{"formula": "MgLiKSe₂", "sg": "#119", "xc": "vdW-DF-cx", "volume of the conventional unit cell (Z = 2) [Å³]": 253.7, "volume per atom [Å³]": 25.37}
{"formula": "AlScB₂N₄", "sg": "#6", "xc": "AM05", "volume of the conventional unit cell [Å³]": 70.54, "number of atoms in the cell": 8}
{"formula": "Al₃W₂Zr₄C₃", "sg": "#15", "xc": "r²SCAN", "volume of the conventional unit cell [Å³]": 740.6, "number of formula units Z": 4}
{"formula": "In₇N₂P₅", "sg": "#119", "xc": "GFN1-xTB (tight binding)", "volume of the conventional unit cell [Å³]": 665.8, "number of atoms in the cell": 28}